First-principles data

Formula  Symmetry  Theory  Remark  Result
orthorhombic potassium yttrium manganese oxide (KY2MnO5)  Immm  DFT-r2SCAN  -  cell volume 242.1 Å³; number of formula units Z 2; volume per atom 13.45 Å³
GeReF8  C2221  DFT-r2SCAN  -  cell volume (Z = 4) 623.6 Å³; volume per atom 15.59 Å³
orthorhombic thallium lead iodide (Tl2PbI4)  Cmmm  r2SCAN+rVV10  -  cell volume 647.2 Å³; number of atoms in the cell 14
In2SnP  P63/mmc  optPBE-vdW  -  cell volume (8 atoms) 208.3 Å³
monoclinic titanium tin selenide (TiSn2Se6)  C2/m  optB88-vdW  -  cell volume 465.5 Å³; number of atoms in the cell 18
tetragonal ordered W0.5Mo0.5S3  P4/mmm  PET-MAD-S 1.6 (machine-learned potential)  -  cell volume 202.8 Å³; number of atoms in the cell 8
CoRhF6  R-3  DFT-r2SCAN  -  cell volume (hexagonal axes, Z = 3) 282.3 Å³
orthorhombic lithium aluminum osmium oxide (LiAlOs2O8)  Cmmm  DFT-r2SCAN  -  cell volume 242.2 Å³; number of atoms in the cell 24
triclinic bismuth oxide (Bi4O7)  P-1  DFT-r2SCAN  -  cell volume (Z = 2) 344.1 Å³
W2IrAg  Pmmm  vdW-DF3-opt2  -  cell volume (Z = 1) 61.80 Å³
tetragonal Co-Ni-Al compound Co2NiAl3  P4/mmm  PET-OMat-S (machine-learned potential)  -  cell volume (6 atoms) 70.56 Å³; volume per atom 11.76 Å³
monoclinic NiGeSb  P2_1/c  DFT-r2SCAN  -  cell volume (12 atoms) 216.0 Å³; volume per atom 18.00 Å³
trigonal zirconium molybdenum nitride (ZrMoN2)  P3m1  PET-OMat-S (machine-learned potential)  -  cell volume (12 atoms) 135.2 Å³; volume per atom 11.26 Å³
monoclinic C17H20Br2O  P2_1  r2SCAN+rVV10  -  cell volume (Z = 2) 774.4 Å³
hexagonal Ta-W-Ir compound TaWIr6  P-6m2  DFT-PBEsol  -  cell volume 115.6 Å³; number of formula units Z 1; volume per atom 14.45 Å³
RbKHfO2(O2)  C2/c  DFT-r2SCAN  -  cell volume (28 atoms) 481.6 Å³; volume per atom 17.20 Å³
MgCr2F12  R-3  r2SCAN+rVV10  -  cell volume (hexagonal axes, Z = 3) 528.8 Å³; volume per atom 11.75 Å³
Hf5AlSiC3  R3m  DFT-PBEsol  -  cell volume (hexagonal axes, Z = 3) 451.3 Å³; volume per atom 15.04 Å³
CrB  Cmcm  DFT-PBEsol  -  cell volume (8 atoms) 65.07 Å³
Ca2MnAs2  Ibam  DFT-r2SCAN  -  cell volume 480.6 Å³; number of atoms in the cell 20
CsTiF4  Cmcm  DFT-r2SCAN  -  cell volume (Z = 4) 451.0 Å³
monoclinic Fe-Ru-Ir compound Fe2RuIr8  C2/m  DFT-PBEsol  not the ground state  cell volume 296.7 Å³; number of formula units Z 2
monoclinic RbC2O2  C2/m  DFT-r2SCAN  -  cell volume (20 atoms) 327.6 Å³; volume per atom 16.38 Å³
monoclinic ZnBeGe2As4  C2  PET-MAD-S 1.6 (machine-learned potential)  -  cell volume (Z = 6) 1020 Å³
orthorhombic In2GaZnAu4Ca2  C222  HISS  -  cell volume (Z = 2) 443.3 Å³
cubic Mg-Ni-Cu-Sn compound MgNiCuSn  F-43m  BEEF-vdW  -  cell volume 251.9 Å³; number of formula units Z 4
α-AlNaO2  -  r2SCAN+rVV10  -  cell volume (hexagonal axes) 111.7 Å³; number of formula units Z 3
tetragonal Zn3SeTe2  I-4m2  DFT-PBEsol  -  cell volume 312.5 Å³; number of formula units Z 2
tetragonal Fe-Pt-Pd compound Fe7PtPd6  P4/mmm  DFT-PBEsol  -  cell volume 185.1 Å³; number of atoms in the cell 14
MgIrF6  R-3  DFT-r2SCAN  -  cell volume (hexagonal axes) 299.0 Å³; number of formula units Z 3; volume per atom 12.46 Å³
tetragonal AlPO4  I-4  MACE-MPA-0+D3(BJ) (machine-learned potential)  -  cell volume (12 atoms) 184.5 Å³
monoclinic Zr-Fe-Ni-Bi compound Zr4FeNiBi2  Pm  DFT-PBEsol  -  cell volume 162.4 Å³; number of formula units Z 1; volume per atom 20.30 Å³